## Rb2Au2I5Cl [Cm]
PBEsol results
volume of the conventional unit cell: 747.3 Å³
number of atoms in the cell: 20
volume per atom: 37.36 Å³

## Y2TiN3 [Immm]
r2SCAN results
volume of the conventional unit cell: 153.0 Å³
number of atoms in the cell: 12

## Nb3V(PO4)6 [P1]
r²SCAN+U results
volume of the conventional unit cell: 480.8 Å³
number of atoms in the cell: 34

## Bi2Te [P-3m1]
r²SCAN+D4 results
volume of the conventional unit cell: 318.6 Å³
number of atoms in the cell: 9

## In2B3P2Sb3 [Imm2]
LDA results
volume of the conventional unit cell: 415.0 Å³
number of formula units Z: 2

## wurtzite zinc monoselenide
PBE results
volume of the conventional unit cell (4 atoms): 94.64 Å³
volume per atom: 23.66 Å³

## MgCu2SiSeTe3 [Cm]
HISS results
volume of the conventional unit cell (16 atoms): 420.3 Å³

## Cu3AgSb4 [Cm]
PET-OMat-S (machine-learned potential) results
volume of the conventional unit cell: 323.2 Å³
number of formula units Z: 2

## barium silicofluoride [Fm-3m]
r2SCAN results
volume of the conventional unit cell: 628.8 Å³
number of atoms in the cell: 32

## Zr4CN [I41md]
PET-OMat-S (machine-learned potential) results
volume of the conventional unit cell: 400.0 Å³
number of formula units Z: 4

## KTiO(AsO4) [Pna21]
BLYP results
volume of the conventional unit cell (Z = 8): 999.0 Å³

## Ta4Cu3 [P6/mmm]
HSEsol results
volume of the conventional unit cell: 104.5 Å³
number of atoms in the cell: 7